1. C10H8Br2CdI2N2 (P21/c): r²SCAN+rVV10 energy above hull 305 meV/atom, cohesive energy 4.57 eV/atom, density 3.01 g/cm³, formation energy with spin-orbit coupling -0.065 eV/atom
2. La2ZrN2S2 (I4/mmm): r²SCAN energy above hull 29 meV/atom, cohesive energy 6.28 eV/atom, density 5.69 g/cm³
3. Tl3BrF2 (P21/m): r²SCAN+rVV10 energy above hull 22 meV/atom, cohesive energy 3.27 eV/atom, density 7.87 g/cm³, formation energy with spin-orbit coupling -1.471 eV/atom
4. Mg2VO3 (Immm): r²SCAN+U energy above hull 5 meV/atom, density 4.27 g/cm³
5. Rb2SiCl5F (I4mm): r²SCAN+rVV10 energy above hull 12 meV/atom, cohesive energy 3.66 eV/atom, density 2.93 g/cm³
6. C10H16CdN6NiO2 (C2/c): r²SCAN+rVV10 energy above hull 220 meV/atom, cohesive energy 4.46 eV/atom, density 1.90 g/cm³
7. Zn2Mn(AsO4)2 (P-1): r²SCAN+U energy above hull 9 meV/atom, density 4.77 g/cm³
8. KH2SI (Pmma): r²SCAN+rVV10 energy above hull 37 meV/atom, cohesive energy 2.77 eV/atom, density 2.26 g/cm³, formation energy with spin-orbit coupling -0.740 eV/atom
9. Na2UO3 (C2/m): r²SCAN+U energy above hull 14 meV/atom, density 6.39 g/cm³